First-principles data

| crystal | symmetry | theory | result |
|---|---|---|---|
| CsVF<sub>3</sub> | P6<sub>3</sub>/mmc | DFT-PBE | cell volume V 189.8 Å³; number of atoms in the cell 10 |
| Pt<sub>3</sub>Ni<sub>7</sub> | Amm2 | PET-OMat-S (machine-learned potential) | unit cell volume 247.1 Å³; number of atoms in the cell 20; volume per atom 12.35 Å³ |
| InSe | I4/mmm | rev-vdW-DF2 | cell volume 201.4 Å³; number of formula units Z 4 |
| YHBrI | P6<sub>3</sub>mc | DFT (LDA) | volume of the unit cell (Z = 2) 180.9 Å³ |
| V<sub>3</sub>Ag<sub>2</sub> | Fmmm | r²SCAN+SOC | conventional cell volume 297.6 Å³; number of atoms in the cell 20 |
| Mg<sub>2</sub>Ge<sub>3</sub>O<sub>8</sub> | C2/m | r²SCAN+rVV10 | cell volume (26 atoms) 266.5 Å³ |
| MgHg<sub>3</sub>Cd<sub>8</sub>S<sub>12</sub> | P1 | HSEsol | unit cell volume 587.8 Å³; number of formula units Z 1 |
| PtFe | R-3m | DFT (LDA) | unit-cell volume (hexagonal axes, Z = 3) 79.27 Å³; volume per atom 13.21 Å³ |
| Ba<sub>5</sub>Zr<sub>2</sub>P<sub>3</sub> | Pc | DFT-r2SCAN | unit cell volume 816.2 Å³; number of formula units Z 2 |
| Hf<sub>3</sub>AlC<sub>2</sub> MAX phase | P6<sub>3</sub>/mmc | DFT-r2SCAN | volume of the unit cell (12 atoms) 182.2 Å³; volume per atom 15.19 Å³ |
| Rb<sub>2</sub>Au<sub>6</sub>SiGe | R3m | DFT-HSE06 | conventional cell volume (hexagonal axes, 30 atoms) 730.2 Å³ |
| LiSr<sub>2</sub>Rh<sub>3</sub> | R-3m | DFT-PBEsol | conventional cell volume (hexagonal axes) 339.3 Å³; number of formula units Z 3 |
| Pb<sub>4</sub>SSe<sub>2</sub>Te | Pmm2 | PET-OMat-S (machine-learned potential) | unit cell volume (8 atoms) 249.3 Å³ |
| wurtzite InP | - | DFT (LDA) | conventional cell volume (4 atoms) 98.62 Å³; volume per atom 24.66 Å³ |
| La4Y4Sn3GeO2 | Amm2 | DFT-PBEsol | volume of the conventional unit cell (28 atoms) 710.0 Å³; volume per atom 25.36 Å³ |
| AuCu<sub>2</sub>VSe<sub>4</sub> | P-42m | r²SCAN+SOC | unit-cell volume 186.3 Å³; number of formula units Z 1 |
| U2Ge | Pnma | DFT-r2SCAN | conventional cell volume (Z = 4) 265.2 Å³ |
| Ti2Co3NiAl10 | Amm2 | DFT-r2SCAN | cell volume V 433.2 Å³; number of formula units Z 2 |
| Ag<sub>2</sub>Cu<sub>3</sub> | C2/m | DFT-HSE06 | cell volume V (Z = 2) 143.8 Å³ |
| zinc blende MgSe | - | DFT (LDA) | unit cell volume 202.5 Å³; number of formula units Z 4; volume per atom 25.31 Å³ |
| K<sub>2</sub>Si<sub>2</sub>O<sub>5</sub> | R32 | DFT-r2SCAN | unit cell volume (hexagonal axes, 27 atoms) 446.3 Å³ |
| K<sub>2</sub>MgGeTe<sub>4</sub> | I-42m | DFT-r2SCAN | unit cell volume (16 atoms) 538.4 Å³ |
| Mg<sub>2</sub>Ga<sub>2</sub>O<sub>5</sub> | R3m | DFT-r2SCAN | unit-cell volume (hexagonal axes, Z = 3) 293.5 Å³ |
| Na<sub>2</sub>Be<sub>3</sub>Al<sub>2</sub>F<sub>14</sub> | P2<sub>1</sub>/m | r²SCAN+rVV10 | unit-cell volume (42 atoms) 561.5 Å³ |
| Li<sub>6</sub>Se<sub>2</sub>ClI | P4/mmm | PBE+D3(BJ) | cell volume 215.3 Å³; number of formula units Z 1 |
| PdSeS | P2<sub>1</sub>2<sub>1</sub>2<sub>1</sub> | rev-vdW-DF2 | unit cell volume 245.8 Å³; number of formula units Z 4 |
| Pt<sub>2</sub>CuAl<sub>6</sub> | P-3m1 | optB88-vdW | conventional cell volume 154.5 Å³; number of atoms in the cell 9; volume per atom 17.17 Å³ |
| Pb2MgGeS4 | Pmm2 | DFT-PBEsol | cell volume V 176.3 Å³; number of formula units Z 1 |
| MgNiRhGa | F-43m | DFT-r2SCAN | volume of the conventional unit cell (Z = 4) 212.2 Å³; volume per atom 13.26 Å³ |
| NbRh<sub>4</sub> | R-3m | DFT-PBE | conventional cell volume (hexagonal axes, Z = 3) 222.3 Å³ |
| LaYPt<sub>4</sub>Ni<sub>6</sub> | Immm | DFT-r2SCAN | unit cell volume (24 atoms) 378.5 Å³; volume per atom 15.77 Å³ |
| NaCuO | I4/mmm | DFT-r2SCAN | volume of the unit cell 357.1 Å³; number of formula units Z 8 |